* Ca2Pb in Fm-3m: DFT-LDA theoretical electronic band gap 0.64 eV [measured: Ca2Pb (phase not stated): band gap = 0.46 eV (298 K, from conductivity slope or optical absorption edge, not stated which)]